Computed values

## La₂PtCu (space group Amm2), -2.4% isotropic strain within the (100) plane
DFT-PBEsol results
frequency of the lowest Γ-point optical mode (negative values denote imaginary frequencies): 70.37 cm⁻¹

## RbTl₂Sn₂I₇ (space group Imm2)
r2SCAN+rVV10 results
energy above the convex hull: 73 meV atom⁻¹
cohesion energy: 2.62 eV atom⁻¹
mass per unit volume: 4.96 g/cm3
E_form (SOC): -0.694 eV atom⁻¹

## Pt₂Si₃ (space group P6₃/mmc)
LAK results
volume: 16.1 Å^3/atom

## C16H16ClNO3S (space group P21)
r2SCAN+rVV10 results
electric field gradient Vzz at N: -11.7 ×10²¹ V/m²
quadrupole asymmetry parameter for nitrogen: 0.11
unsigned quadrupole coupling constant (QCC) of N: 5.76 MHz
N NQR frequency ν_NQR (highest line): 4.47 MHz
electric field gradient Vzz at S: -18.6 ×10²¹ V/m²
quadrupole asymmetry parameter for sulfur: 0.83

## Co₄Zn (space group I4/m)
DFT-r2SCAN results
net magnetization: 1.48 Bohr magnetons per atom

## Li4MnGeO6 (space group C2)
r2SCAN+U results
mean net atomic charge of Li from Bader analysis: 0.90 e
mean net atomic charge of Mn from Bader analysis: 1.98 e
mean net atomic charge of Ge from Bader analysis: 2.50 e
mean net atomic charge of O from Bader analysis: -1.35 e

## La₃PdN (space group Pnma)
DFT-r2SCAN results
real permittivity ε′ at 633 nm: -2.6
Im(ε) at 633 nm: 11

## Pm3̄m Ni₃Si(111) on top of P6₃/mmc MoTe₂(0001)
r2SCAN+rVV10 with HSE06 band edges results
remark: this method failed a lab check: a barrier's change between two metals on one substrate
ΦBn: 0.33 eV
ΦBp: 0.88 eV

## Rb₂LiIrI₆ (space group P3̄m1), pressure: 2 GPa
DFT-PBEsol results
remark: doubtful: two programs disagree under PBEsol; without LO-TO splitting
highest phonon wavenumber at q = 0 (without LO–TO splitting): 283 cm⁻¹

## YPd2Al3 (space group P6/mmm)
PET-OMAD-S (machine-learned potential) results
ΔHf: -0.87 eV atom⁻¹

## BiCdO₃ (space group R3)
DFT-r2SCAN results
energy above the convex hull: 22 meV atom⁻¹
cohesion energy: 3.53 eV atom⁻¹
mass per unit volume: 8.51 g/cm3
E_form (SOC): -1.055 eV atom⁻¹

## Ti₆FePd (space group C2/m)
DFT-r2SCAN results
C46: -15.8 GPa

## BaAu2SiTe4 (space group I222)
DFT-PBEsol results
ΔHf: -0.48 eV atom⁻¹

## LiBeP (space group P4/nmm)
DFT-r2SCAN results
elastic shear modulus: 46 GPa
elastic modulus (E): 112 GPa

## Ba2Al6O11 (space group Pnnm)
DFT-r2SCAN results
conduction-band Fröhlich electron–phonon coupling constant: 2.49
electron polaron binding energy: 150 meV
polaron effective mass m*p (electron): 0.70 m0
hole Fröhlich coupling constant: 18.9
mean polar LO phonon energy: 58 meV

## PtPdGe₂ (space group Pmn2₁), (001) in-plane biaxial strain of +1.5%, no out-of-plane cell relaxation
DFT-HSE06 results
calculated E_gap: 0.00 eV

## CuInSiS4 (space group I-4)
Boltzmann equation in r2SCAN+rVV10 results
off-diagonal share of the lattice thermal conductivity at 300 K from r2SCAN Boltzmann transport: 1.12 %
ratio of maximum to minimum directional lattice thermal conductivity at 300 K from the Boltzmann transport equation with the r2SCAN functional: 1.42
r2SCAN BTE phonon thermal conductivity κph in the direction of poorest heat conduction at 300 K: 6.89 W/(m K)
mean relative phonon linewidth at 300 K (BTE, r2SCAN): 2.58 %
average κL at 300 K (BTE, r2SCAN): 7.85 W/(m K)

## SrAuSe₂ (space group C2/m)
DFT-HSE06 results
mean first-shell distance ⟨R⟩ for the Se site: 2.501 Å

## ScPt₃B (space group Cmm2)
isotropic Eliashberg theory in r2SCAN results
isotropic Eliashberg Tc (r2SCAN): 0.4 K

## Zr₂Ga₅Te₂ (space group I4/mmm), (001) surface, slab: large
RPBE results
hydrogen adsorption energy calculated with the RPBE functional: 0.56 eV
CO adsorption energy using the revised PBE functional of Hammer, Hansen and Nørskov: -0.35 eV
DFT-RPBE adsorption energy of atomic hydrogen minus that of CO: 0.91 eV

## Y₂RhPt₅ (space group Pbam)
DFT-r2SCAN results
absorption cross section per particle volume (C_abs/V) for a small sphere immersed in water, 400 to 700 nm: 10 μm²/μm³
absorption cross section per particle volume (C_abs/V) for a small sphere immersed in water, 700 to 1350 nm: 6.0 μm²/μm³

## I4̄2d CuAlTe₂(110)/F4̄3m CdS(110) interface
r2SCAN+rVV10 results
interfacial work of separation: 1.14 J/m^2
closest atomic contact across the interface: 2.25 Å
interface dipole Δ: 0.06 eV

## BaSrCo₂O₆ (space group P6̄m2)
r2SCAN+U results
mean atoms-in-molecules (AIM) basin volume for Ba: 21.6 Å³
mean atoms-in-molecules (AIM) basin volume for Sr: 17.2 Å³
mean atoms-in-molecules (AIM) basin volume for Co: 6.5 Å³
mean atoms-in-molecules (AIM) basin volume for O: 12.4 Å³

## amorphous Hf53Si47 oxide
DFT-r2SCAN results
remark: a learned potential made the glass
zero-frequency dielectric constant: 10.946

## rhombohedral alite (Ca₃SiO₅), Si-site P, 3a position (0, 0, 0.22), optimal growth conditions for forming this defect
r2SCAN with HSE06 band edges results
remark: further charges may be stable; The perfect crystal gains by a distortion that a defect or a carrier set off in another calculation, so it is probably unstable at 0 K, and these numbers are for the undistorted form
ΔHf (EF = E_VBM + Eg/2): -0.51 eV

## IrAsP (space group P2₁)
DFT-r2SCAN results
energy above the convex hull: 37 meV atom⁻¹
cohesion energy: 5.14 eV atom⁻¹
mass per unit volume: 10.05 g/cm3
E_form (SOC): -0.671 eV atom⁻¹

## Ga₄ON₃ (space group P4̄3m)
DFT-r2SCAN results
calculated E_gap: 0.00 eV

## MnBO₃ (space group C2/c), neutral missing O atom, 8f site at (0.15, 0.09, 0.27), O-rich conditions
r2SCAN+U results
ΔEf: 3.23 eV

## Hg3ZnS4 (space group P-43m), S vacancy
DD-RSH-CAM results
charge-state transition level (2+/0) referenced to the VBM: 1.01 eV
charge-state transition level (2+/0) under the CBM: 0.28 eV

## Cs₃InSb₂ (space group Ibam)
DFT-HSE06 results
calculated E_gap: 1.25 eV

## MgMo₃S₄ (space group P1̄)
DFT-HSE06 results
electronic contribution to the dielectric constant: 10.4
n: 3.23
linear birefringence: 0.239
sub-bandgap reflectance: 0.277
αe: 25.7 Å³ per formula unit

## MgHgZn₂Te₄ (space group I4̄2m)
evGW0@r2SCAN results
calculated E_gap: 2.08 eV